Simulation summary

Formula, Space group, Functional, Result
elpasolite cesium sodium yttrium chloride, -, DFT (PBE), volume of the unit cell 1280 Å³; number of atoms in the cell 40
EuNiAtO6, P312, r2SCAN+U, unit cell volume 121.0 Å³; number of formula units Z 1
K2CeO3, C2/m, DFT (r2SCAN), volume of the conventional unit cell 420.7 Å³; number of atoms in the cell 24
Li2FeF4, Cmcm, r2SCAN+U, cell volume 259.8 Å³; number of atoms in the cell 28
HfTi3O8, P-1, DFT (r2SCAN), unit cell volume 245.3 Å³; number of formula units Z 2
Na3FeSiO4(CO3), P21/m, r2SCAN+U, unit cell volume (26 atoms) 299.8 Å³
δ-CsPbI3, Pnma, MACE-MPA-0 (machine-learned potential), cell volume V 973.1 Å³; number of formula units Z 4; volume per atom 48.65 Å³
Ag2SiTeSe2, Imm2, r2SCAN+D3(BJ), volume of the unit cell 314.5 Å³; number of formula units Z 2; volume per atom 26.21 Å³
wurtzite cadmium selenide, -, DFT (r2SCAN), conventional cell volume 115.5 Å³; number of atoms in the cell 4
TaWVP3, Cm, DFT (PBEsol), unit-cell volume 171.5 Å³; number of atoms in the cell 12
ScNi2P2, P-3m1, DFT (r2SCAN), cell volume 71.64 Å³; number of formula units Z 1
BiSb3S2Se4, Pm, HSE06+D3(BJ), unit cell volume (10 atoms) 251.4 Å³
ZrSi2NbN4, Cmmm, DFT (PBEsol), unit cell volume (16 atoms) 169.8 Å³
Ge3TiO8, P2/m, DFT (PBEsol), volume of the unit cell (Z = 1) 116.1 Å³; volume per atom 9.674 Å³
Rh2Al3, P-3m1, r2SCAN+rVV10, conventional cell volume 75.90 Å³; number of formula units Z 1
Na2DyReO6, P21/c, PBE0, conventional cell volume 251.8 Å³; number of atoms in the cell 20; volume per atom 12.59 Å³
Cd3SnTe4, Pm-3m, MACE-MPA-0 (machine-learned potential), unit cell volume (Z = 1) 237.4 Å³
CdAs2, I4122, PET-OMAD-S (machine-learned potential), volume of the conventional unit cell 297.4 Å³; number of formula units Z 4
AgHg3Te3I, Amm2, DFT (r2SCAN), unit cell volume (Z = 2) 571.5 Å³
Cs2SnBr2F4, I4/mmm, r2SCAN+rVV10, unit-cell volume (Z = 2) 443.0 Å³; volume per atom 24.61 Å³
LiCo2Si, Fm-3m, DFT (PBEsol), unit cell volume (Z = 4) 157.6 Å³
AgCuCdGeSe4, I-4, r2SCAN+rVV10, unit cell volume 388.5 Å³; number of atoms in the cell 16
chalcopyrite AuInTe2, -, B3LYP, volume of the conventional unit cell 566.4 Å³; number of atoms in the cell 16
Mg3Cd2, C2/m, HSEsol, unit cell volume 222.4 Å³; number of atoms in the cell 10; volume per atom 22.24 Å³